According to r²SCAN, trigonal NaAgTcF6 (P-31c, trigonal) has a formation energy from the elements of -2.35 eV/atom. According to r²SCAN, tetragonal Sc2OsTl (P4/mmm, tetragonal) has a formation energy from the elements of -0.49 eV/atom. At the r2SCAN+rVV10 level, rhombohedral Tl2BiInBr6 (R3, rhombohedral) shows a formation energy from the elements of -0.83 eV/atom. According to MACE-MPA-0 (machine-learned potential), WMoRhAg (Pmmm) has a formation energy from the elements of 0.33 eV/atom. At the r2SCAN+rVV10 level, monoclinic Rb3La2PaS6 (C2/m, monoclinic) shows a formation energy from the elements of -2.02 eV/atom. At the r²SCAN level, hexagonal LuAgSn (P63mc, hexagonal) shows a formation energy from the elements of -0.55 eV/atom. At the TM level, rhombohedral Ca2PdAl3 (R-3m, rhombohedral) shows a formation energy from the elements of -0.49 eV/atom. At the r2SCAN+rVV10 level, a disordered solid solution of CuAl(Te0.375Se0.625)2 (I-42d, tetragonal) shows a formation energy from the elements of -0.59 eV/atom. According to HSE06, WNi2 (I4/mmm) has a formation energy from the elements of 0.09 eV/atom. According to rev-vdW-DF2, cubic Laves phase HoPt2 has a formation energy from the elements of -1.13 eV/atom. According to r²SCAN, tetragonal Y5AgZn4 (P4/mmm, tetragonal) has a formation energy from the elements of -0.38 eV/atom. According to revTPSS, rock-salt SrO (Fm-3m) has a formation energy from the elements of -2.77 eV/atom. Experiment gives it a formation enthalpy of -589.1 kJ/mol (298 K). At the r²SCAN level, CaPd4Au8 (I4/mmm) shows a formation energy from the elements of -0.26 eV/atom. According to r²SCAN, orthorhombic BaNiC2 (Amm2, orthorhombic) has a formation energy from the elements of -0.10 eV/atom. At the r²SCAN level, tetragonal La5Fe2Cu (I4/mcm, tetragonal) shows a formation energy from the elements of 0.10 eV/atom. At the r²SCAN level, orthorhombic Ca4Nd4Cu3Al2O16 (Cmcm, orthorhombic) shows a formation energy from the elements of -2.88 eV/atom. According to r²SCAN, hexagonal NbAuAl (P-6m2, hexagonal) has a formation energy from the elements of -0.29 eV/atom. According to r²SCAN, orthorhombic ordered Mg3Ga0.5Al0.5 (Amm2, orthorhombic) has a formation energy from the elements of 0.00 eV/atom. At the r2SCAN+rVV10 level, RbLiSb2Se4 (Cmcm) shows a formation energy from the elements of -0.73 eV/atom. According to r2SCAN+rVV10, RbLiPaS3 (P21/m) has a formation energy from the elements of -1.75 eV/atom. At the r²SCAN level, tetragonal LiCuU2O2Se2 (P-4m2, tetragonal) shows a formation energy from the elements of -2.08 eV/atom. At the r²SCAN level, a random alloy of Nb2Al0.25Ga0.75C (P63/mmc) shows a formation energy from the elements of -0.60 eV/atom. At the HSE06 level, SrEuAg2Cu2Ge4 (C222) shows a formation energy from the elements of -0.35 eV/atom. At the LDA level, tetragonal Mg2AuAlTe4 (I-42m, tetragonal) (remark: doubtful: it includes the strain energy of another functional's geometry) shows a formation energy from the elements of -0.53 eV/atom. At the HSE06 level, rhombohedral CoNi3 (R-3m, rhombohedral) shows a formation energy from the elements of -0.04 eV/atom. According to r²SCAN, Nd2ZnIrO6 (P21/c) has a formation energy from the elements of -2.44 eV/atom. According to rev-vdW-DF2, rhombohedral GeSb2PTeI3 (R3m, rhombohedral) has a formation energy from the elements of -0.17 eV/atom. According to r²SCAN, BiBe31InTe31 (R3m) has a formation energy from the elements of -0.43 eV/atom. According to r²SCAN, orthorhombic Sr3Ni2As3 (Cmcm, orthorhombic) has a formation energy from the elements of -0.90 eV/atom. According to PBEsol, double perovskite Ba2GdSbO6 has a formation energy from the elements of -2.79 eV/atom. At the PBEsol level, tetragonal ordered AlP0.4As0.6 (I-4m2, tetragonal) shows a formation energy from the elements of -0.48 eV/atom. According to PBEsol, hexagonal TiPdS2 (P-6m2, hexagonal) has a formation energy from the elements of -0.95 eV/atom.